rhombohedral Be2PI [#160] / PBE+D3(BJ) / volume of the conventional unit cell (hexagonal axes): 235.8 Å³ / number of atoms in the cell: 12